Calculated properties

Crystal; Space group; Case; Method; Electronic specific heat coefficient [mJ/(mol K²)]
MgPd5Cu2; I4/mmm, no. 139; -; PBEsol+DMFT; 8.648
Rh3Zn; Imm2; -; PBEsol+DMFT; 6.920
CrAs2; C2/m, no. 12; -; PBEsol+DMFT; 4.677
V2Mn3CoSi2; R3m, no. 160; -; PBEsol+DMFT; 3.648
RhCoNi2Cu2; Cm, no. 8; -; PBEsol+DMFT; 81.54
Pd8SbTe2(100) surface; C2/m, no. 12; 7.1 Å film; PBEsol+DMFT; 6.62
CrFe2Al; P4/mmm, no. 123; -; PBEsol+DMFT; 16.156
NbMoAs2; Pc; -; PBEsol+DMFT; 4.960
RhNi; I4_1/amd, no. 141; -; PBEsol+DMFT; 10.708
CoPt2; Immm, no. 71; -; PBEsol+DMFT; 45.18
VP4(001) surface; C2/m, no. 12; 14.6 Å film; PBEsol+DMFT; 5.250
Hf2TiTe6; R-3, no. 148; -; PBEsol+DMFT; 7.938